Er₄Ni₂InGe₄ (C2/m, No. 12) | r2SCAN | first-neighbor distance r(Ni–Ge): 2.35 Å | first-neighbor distance r(In–Ge): 2.82 Å | first-neighbor distance r(Er–Ge): 2.88 Å
CaNi4O6 (Cmcm) | PBEsol+DMFT at 600 K, paramagnetic | maximum instantaneous local moment along a single axis (DMFT): 1.80 μB | largest long-lived local moment of the paramagnet along a single axis from dynamical mean-field theory: 1.66 μB | DMFT-calculated electronic gap of the paramagnet: 0.0 eV